Simulation summary

PBEsol+DMFT predicts that Zn at the Al position (site 2 of 4) in tetragonal TiCo2Ni3Al4 (No. 99) (dopant: Zn, 25%) has a largest lasting magnetic moment of any d shell in the paramagnetic regime of 0.235 μ_B and a largest instantaneous d-electron local moment of 1.609 μ_B.
PBEsol+DMFT predicts that rhombohedral ZnMoO3 (No. 161) has a largest lasting magnetic moment of any d shell in the paramagnetic regime of 1.210 μ_B, a largest instantaneous d-electron local moment of 1.981 μ_B and an effective mass enhancement of 2.589.